{"compound": "CsC2N2I3", "space_group": "Pmmn", "method": "r2SCAN+rVV10", "E_hull [meV/atom]": 457, "atomization energy per atom [eV atom⁻¹]": 3.80, "ρ [g/cc]": 3.87, "formation energy with SOC [eV atom⁻¹]": -0.025}
{"compound": "Nb₃W₂Mo₂", "space_group": "No. 166", "method": "r2SCAN", "a-axis length [Å]": 4.539, "lattice parameter c [Å]": 19.47, "ρ [g/cc]": 12.02, "average nearest-neighbor distance [Å]": 2.756}
{"compound": "Ga₅Ge₂Bi", "space_group": "No. 166", "method": "r2SCAN", "ρ [g/cc]": 5.74, "energy relative to competing phases [meV/atom]": 45, "atomization energy per atom [eV atom⁻¹]": 2.99, "DOS at the Fermi level [per eV per atom]": 0.01}
{"compound": "half-Heusler YNiBi", "system": "(100) surface plane, Ni-terminated, with YBi beneath", "method": "r2SCAN", "E_vac − EF [eV]": 3.42}
{"compound": "CdS", "space_group": "No. 186", "system": "Y_{Cd}, 2b position, (x, y, z) = (1/3, 2/3, 0.17), growth chemical potentials giving the defect its lowest E_form", "method": "r2SCAN+rVV10 with HSE06 band edges", "E_form at the VBM (q = +1) [eV]": -0.83, "E_form at the VBM (q = 0) [eV]": 1.31}
{"compound": "MnRh₄Ir", "space_group": "No. 65", "method": "r2SCAN", "volume per atom [Å^3/atom]": 13.7}
{"compound": "Hf₃In₂Al", "space_group": "No. 123", "method": "PBEsol", "N(E) within ~0.2 eV of EF [states/eV per atom]": 0.688, "GH [GPa]": 61.36, "VRH-averaged elastic modulus E [GPa]": 155.6, "elastic stiffness coefficient c11 [GPa]": 192.5, "elastic stiffness coefficient c12 [GPa]": 67.20, "elastic stiffness coefficient c13 [GPa]": 78.58}
{"compound": "A15 Ta₃Au", "method": "r2SCAN", "net magnetic moment μ [μ_B/atom]": 0.11}
{"compound": "TlAg(SeO₃)₂", "space_group": "No. 15", "method": "r2SCAN", "E_hull [meV/atom]": 16, "atomization energy per atom [eV atom⁻¹]": 3.43, "ρ [g/cc]": 6.16, "formation energy with SOC [eV atom⁻¹]": -0.707}
{"compound": "LiOsF6", "space_group": "R-3", "method": "r2SCAN", "largest spin magnetic moment in an atom-centered sphere [μB]": 1.41}
{"compound": "baghdadite (Ca₃ZrSi₂O₉)", "system": "Vac_{Ca}, site multiplicity 4, Wyckoff letter e, coordinates 0.36 0.08 0.39", "method": "DD-RSH-CAM", "(+3/+4) CTL above the VBM [eV]": 0.86, "(+3/+4) CTL below the CBM [eV]": 7.49, "(+2/+3) CTL above the VBM [eV]": 1.25, "(+2/+3) CTL below the CBM [eV]": 7.10, "(+1/+2) CTL above the VBM [eV]": 2.33, "(+1/+2) CTL below the CBM [eV]": 6.03}
{"compound": "Ag₂ZnSnS₃Te", "space_group": "No. 8", "method": "PBEsol", "volume per atom [Å^3/atom]": 24.1}